Calculated properties

- Na2CuHgF6 [P21/c]: r2SCAN magnetic moment 0.10 μB/atom
- intermetallic Sc2Hg3In3 [Pmmm, no. 47], elements: Hg and In: r2SCAN energy of the cheapest swap of Hg and In -0.04 eV
- intermetallic Zr6PdAl2 [P-62m, no. 189]: r2SCAN unscreened plasma energy of free electrons 3.78 eV, least unscreened plasma energy over polarisations 2.46 eV, lowest plasmon 15.43 eV, sunlight absorbed by an opaque piece 42 %, daylight through a 10 nm film 19 %, width of hyperbolic range 0.00 eV
- chalcopyrite zinc tin diarsenide, (101) surface plane, terminated by a half layer of As over Zn, from the bulk band edges: r2SCAN+rVV10 surface electron affinity 4.38 eV